DFT results

With r2SCAN with HSE06 band edges, we obtain for Zn_Sn in SnZn₂SiP₄ (space group I-4) (remark: further charges may be stable) an acceptor ionization energy (-1/0) of 0.17 eV, a (-1/0) charge transition level below the CBM of 1.78 eV, a (-2/-1) charge transition level above the VBM of 0.51 eV and a (-2/-1) charge transition level below the CBM of 1.44 eV.

With hybrid DFT (HSE06), we obtain for F_S in TiBa₃S₅ (space group I4/mcm) (4c position, (x, y, z) = (0, 0, 0)) a (0/+1) charge transition level above the VBM of 2.11 eV and a donor ionization energy (0/+1) of 0.10 eV.

With hybrid DFT (HSE06), we obtain for Liᵢ in triclinic WO₃ a (0/+1) charge transition level above the VBM of 2.97 eV and a donor ionization energy (0/+1) of 0.00 eV.

Calculations on V_Mg in MgPSeS₂ (space group C2/m) with r2SCAN+rVV10 with HSE06 band edges (remark: further charges may be stable) yield a (-2/-1) charge transition level above the VBM of 1.22 eV and a (-2/-1) charge transition level below the CBM of 2.23 eV.

With r2SCAN+rVV10 with HSE06 band edges, we obtain for S_Cd in Cd₃Se₂S (space group Cc) (4a site at (0.02, 0.42, 0.01)) a (-2/-1) charge transition level above the VBM of 1.61 eV and a (-2/-1) charge transition level below the CBM of 0.07 eV.

Calculations on interstitial Cu in Cu2ZrTe3 (space group C2/m) with hybrid DFT (HSE06) yield a (0/+1) charge transition level above the VBM of 0.24 eV and a donor ionization energy (0/+1) of 0.06 eV.

With DD-RSH-CAM, we obtain for P_Si in Ag₁₀Si₄O₁₃ (space group P-1) (2i site at (0.07, 0.97, 0.25)) a (0/+1) charge transition level above the VBM of 2.57 eV and a donor ionization energy (0/+1) of 0.05 eV.

With hybrid DFT (HSE06), we obtain for Oᵢ in ScBiO₄ (space group Cmmm) a (0/+1) charge transition level above the VBM of 0.87 eV and a donor ionization energy (0/+1) of 0.88 eV.

Calculations on V_S in MoW₃S₈ (space group P-6m2) (2h site at (1/3, 2/3, 0.44)) with DD-RSH-CAM yield an acceptor ionization energy (-1/0) of 0.98 eV and a (-1/0) charge transition level below the CBM of 0.41 eV.

With r2SCAN with HSE06 band edges, we obtain for Si on Al's site in ScAlCO (space group P63mc) (remark: further charges may be stable) a (0/+1) charge transition level above the VBM of 2.15 eV and a donor ionization energy (0/+1) of 0.02 eV.

With r2SCAN with HSE06 band edges, we obtain for Eu_Cu in AlCu₂BSe₄ (space group I-4) (2c position, (x, y, z) = (0, 0.5, 0.25)) (remark: further charges may be stable) a (0/+1) charge transition level above the VBM of 2.26 eV and a donor ionization energy (0/+1) of 0.38 eV.

Calculations on V_Te in CdMgTe₂ (space group Pmc2₁) (2a site at (0, 0.16, 0.63)) with hybrid DFT (HSE06) (remark: further charges may be stable) yield a (0/+2) charge transition level above the VBM of 1.26 eV, a (0/+2) charge transition level below the CBM of 1.16 eV, a (-2/0) charge transition level above the VBM of 2.23 eV and a (-2/0) charge transition level below the CBM of 0.18 eV.

Calculations on C_Si in low quartz (SiO₂) with hybrid DFT (HSE06) (remark: some electrons of C_Si(-2) may be the host's own; the host may rearrange around C_Si(-2)) yield a (-2/0) charge transition level above the VBM of 7.62 eV and a (-2/0) charge transition level below the CBM of 0.16 eV.

With hybrid DFT (HSE06), we obtain for interstitial H in anhydrite (CaSO4) (space group Cmcm) a (-1/+1) charge transition level above the VBM of 4.45 eV and a (-1/+1) charge transition level below the CBM of 3.64 eV.

Calculations on Sb_Te in amorphous Te–O (33.3 at.% Te and 66.7 at.% O) (average over sites) with hybrid DFT (HSE06) (remark: this method failed its lab check; a learned potential made the glass) yield a (0/+1) charge transition level above the VBM of 2.28 eV, a donor ionization energy (0/+1) of 1.64 eV, an acceptor ionization energy (-1/0) of 0.91 eV, a (-1/0) charge transition level below the CBM of 3.01 eV, a (-1/+1) charge transition level above the VBM of 1.59 eV and a (-1/+1) charge transition level below the CBM of 2.33 eV.

With hybrid DFT (HSE06), we obtain for Mo_As in cristobalite-type BAsO₄ a (0/+1) charge transition level above the VBM of 3.71 eV, a donor ionization energy (0/+1) of 3.15 eV, an acceptor ionization energy (-1/0) of 5.02 eV, a (-1/0) charge transition level below the CBM of 1.84 eV, a (-2/-1) charge transition level above the VBM of 5.47 eV and a (-2/-1) charge transition level below the CBM of 1.39 eV.

Calculations on Nb_Sn-Sb_Sn in cassiterite (SnO₂) with DFT (r2SCAN) (remark: at or just beyond a band edge in HSE06) yield a (0/+1) charge transition level above the VBM of 2.18 eV.

With r2SCAN+rVV10 with HSE06 band edges, we obtain for In on Sn's site in CaSn2F6 (space group P-1) (site 2i at 0.49 0.24 0.13) a (0/+1) charge transition level above the VBM of 1.54 eV, a donor ionization energy (0/+1) of 2.75 eV, an acceptor ionization energy (-1/0) of 1.77 eV and a (-1/0) charge transition level below the CBM of 2.53 eV.

With DFT (r2SCAN), we obtain for F_O-Hᵢ in argutite (GeO₂) (remark: at or just beyond a band edge in HSE06) a (0/+2) charge transition level above the VBM of 2.88 eV.

With hybrid DFT (HSE06), we obtain for Mg_Hf-Sr_Hf in monoclinic HfO₂ (remark: the host may rearrange around Mg_Hf–Sr_Hf(-2); Mg_Hf–Sr_Hf(-4) may not be converged) a (-4/-2) charge transition level above the VBM of 2.30 eV and a (-4/-2) charge transition level below the CBM of 3.39 eV.

Calculations on Br_Se in Sn₂P₂Se₆ (space group P2₁/c) (4e site (0.1, 0.19, 0.94)) with hybrid DFT (HSE06) yield a (-1/+1) charge transition level above the VBM of 1.07 eV and a (-1/+1) charge transition level below the CBM of 0.64 eV.

With hybrid DFT (HSE06), we obtain for Cl_O in CoYO₃ (space group Pnma) (8d site (0.2, 0.55, 0.69)) a (0/+1) charge transition level above the VBM of 2.44 eV and a donor ionization energy (0/+1) of 0.73 eV.

With hybrid DFT (HSE06), we obtain for V_O in BaGeTeO₆ (space group P-6c2) (remark: further charges may be stable) a (+1/+2) charge transition level above the VBM of 2.24 eV, a (+1/+2) charge transition level below the CBM of 2.71 eV, a (0/+1) charge transition level above the VBM of 2.32 eV and a donor ionization energy (0/+1) of 2.63 eV.

Calculations on Bi_Ag in BiAgS₂ (space group R-3m) with DD-RSH-CAM (remark: further charges may be stable) yield a (+1/+2) charge transition level above the VBM of 1.03 eV, a (+1/+2) charge transition level below the CBM of 0.00 eV, a (0/+1) charge transition level above the VBM of 1.03 eV and a donor ionization energy (0/+1) of 0.00 eV.

With DD-RSH-CAM, we obtain for Ga on S's site in Y3GaS6 (space group Cmc21) (site 4a at 0 0.46 0.77) (remark: further charges may be stable) a (+2/+3) charge transition level above the VBM of 1.73 eV, a (+2/+3) charge transition level below the CBM of 1.81 eV, a (+1/+2) charge transition level above the VBM of 1.87 eV, a (+1/+2) charge transition level below the CBM of 1.67 eV, a (0/+1) charge transition level above the VBM of 2.42 eV and a donor ionization energy (0/+1) of 1.12 eV.

Calculations on Hᵢ in AlInAs₂ (space group R3m) with r2SCAN+rVV10 with HSE06 band edges yield a (-1/+1) charge transition level above the VBM of 0.53 eV and a (-1/+1) charge transition level below the CBM of 0.85 eV.

With DD-RSH-CAM, we obtain for Li_Ca in Ca₃AsN (space group Pnma) (8d site (0.22, 0.02, 0.72)) an acceptor ionization energy (-1/0) of 0.00 eV and a (-1/0) charge transition level below the CBM of 1.92 eV.

With hybrid DFT (HSE06), we obtain for F_Te in InZnAgTe₃ (space group Cm) (2a site at (0.49, 0, 0.25)) a (-1/+1) charge transition level above the VBM of 0.72 eV and a (-1/+1) charge transition level below the CBM of 0.30 eV.

Calculations on Li_Be in zinc-blende BeSe with r2SCAN with HSE06 band edges (remark: further charges may be stable) yield an acceptor ionization energy (-1/0) of 0.75 eV and a (-1/0) charge transition level below the CBM of 2.74 eV.

Calculations on Tb on W's site in WOBr4 (space group I4) with hybrid DFT (HSE06) (remark: further charges may be stable; 4f levels left out) yield an acceptor ionization energy (-1/0) of 0.22 eV, a (-1/0) charge transition level below the CBM of 1.58 eV, a (-2/-1) charge transition level above the VBM of 1.70 eV and a (-2/-1) charge transition level below the CBM of 0.10 eV.

Calculations on S_O-V_O in zincite (ZnO) with hybrid DFT (HSE06) yield a (0/+2) charge transition level above the VBM of 1.64 eV and a (0/+2) charge transition level below the CBM of 0.89 eV.

With r2SCAN with HSE06 band edges, we obtain for Mg_Zr in ZrHfO₄ (space group P2₁) (remark: further charges may be stable) a (-2/0) charge transition level above the VBM of 1.24 eV and a (-2/0) charge transition level below the CBM of 4.46 eV.